Q: What does r2SCAN meta-GGA give for LiLaNiSn intermetallic (F4̄3m)?
A: The r2SCAN gap without SOC is 0.53 eV.

Q: What does HSE06 hybrid DFT give for BaCmF₅ (C2/c)?
A: The theoretical band gap Eg is 7.2 eV.

Q: What does r2SCAN+rVV10 give for La8SiBi3Te4 (R-3m)?
A: The mean atomic volume is 34 Å^3/atom.

Task: estimate the DFT (PBEsol) result for the (001) facet of ytterbium bromide YbBr₂ (Pbcn) (t_film = 10.8 Å).
Answer: surface energy γ 0.3 J/m2

Task: estimate the HSE06 hybrid DFT result for zirconium incorporated on the neodymium sublattice in neodymium copper sulfide NdCuS₂ (P2₁/c) (remark: further charges may be stable; 4f levels left out).
Answer: trap level Et − Ev (+/0) 1.68 eV and trap depth Ec − Et (+/0) 0.38 eV

Task: estimate the r2SCAN meta-GGA result for La2Ir4CuGe3 (P-4m2).
Answer: L* 77, CIE 1976 a* coordinate 0.00, b* 4 and C* 4

Task: estimate the EAM (force field) result for TiAg₂ intermetallic (P4/nmm).
Answer: c44 47.57 GPa, Poisson's ratio from the Hill-averaged bulk and shear moduli 0.363, longitudinal sound speed in the polycrystalline material 4.049 km s⁻¹, polycrystalline transverse sound velocity 1.878 km s⁻¹ and Debye characteristic temperature from elastic data 242.5 K

Q: What does r2SCAN meta-GGA give for Ba2IrO4 (P4/mmm)?
A: The B/G ratio is 1.88, the longitudinal elastic wave velocity (vl) is 4.04 km s⁻¹, the speed of sound (transverse waves) is 2.26 km s⁻¹, the average elastic wave velocity vm is 2.51 km s⁻¹, the Debye temp. is 279 K and the κ_min is 0.66 W/(m·K).

Q: What does r2SCAN meta-GGA give for Sc5Ga5Al2 (C2/m)?
A: The imaginary part of the interband dielectric function at 0.5 eV is 69, the imaginary part of the interband dielectric function at 0.75 eV is 50, the imaginary part of the interband dielectric function at 1 eV is 37, the imaginary part of the interband dielectric function at 1.25 eV is 27, the imaginary part of the interband dielectric function at 1.5 eV is 21 and the imaginary part of the interband dielectric function at 2 eV is 19.

Task: estimate the r2SCAN+rVV10 result for F4̄3m SiGe(110)/P4̄m2 AlInP₂(112) [zincblende (110)], coincidence cell 2.
Answer: W_sep 2.38 J/m2, d_min across the interface 2.28 Å and dipole at the interface 0.33 eV

Q: What does r2SCAN meta-GGA give for LaMg₅ intermetallic (P6/mmm)?
A: The imaginary part of the interband dielectric function at 3 eV is 10 and the imaginary part of the interband dielectric function at 5 eV is 2.1.

Q: What does r2SCAN meta-GGA give for the (110) facet of calcium gallium oxide Ca₃Ga₄O₉ (Cmm2) (terminated by a half-occupied layer of O over Ga)?
A: The surface energy γ is 1.4 J/m2.